- Sc4SbTe4 (I4/m, no. 87): PET-OMat-S (machine-learned potential) unit cell volume 502.2 Å³, number of atoms in the cell 18, volume per atom 27.90 Å³
- PbCdSeTe (Amm2): SevenNet-l3i5 (machine-learned potential) unit cell volume (Z = 2) 246.1 Å³
- ordered Sn0.5Ge0.5Se (P4/mmm, no. 123): OFR2 unit cell volume 96.54 Å³, number of atoms in the cell 4
- CoIn3 (P4_2/mnm, no. 136): SevenNet-l3i5 (machine-learned potential) unit cell volume (Z = 4) 340.8 Å³
- Na3Mn2P3 (Pmma, no. 51): DFT-r2SCAN unit cell volume 308.0 Å³, number of atoms in the cell 16
- SrAl4O7 (strontium dialuminate) (C2/c, no. 15): DFT-r2SCAN unit cell volume 628.4 Å³, number of formula units Z 4
- WCu4Al3 (P4/mmm, no. 123): optB88-vdW unit cell volume (8 atoms) 107.2 Å³
- TaBSe (R-3m, no. 166): DFT (LDA) unit cell volume (hexagonal axes, 18 atoms) 259.8 Å³, volume per atom 14.43 Å³